First-principles data

1. Al1 Ga1 N2 [R3m, No. 160]: rev-vdW-DF2 cell volume (hexagonal axes, 12 atoms) 132.8 Å³, volume per atom 11.07 Å³
2. Se3 Ta2 [P2_1/m, No. 11]: MACE-MPA-0 (machine-learned potential) cell volume (Z = 2) 205.9 Å³